DFT results

r²SCAN run on Ru-Rh-Pt-Al compound RuRhPtAl3 (space group Amm2, No. 38), -1.5% biaxial strain in the (001) plane finished: longest Rh bond length in the first coordination shell = 3.038 Å, strain along the (001) plane normal = 1.212 %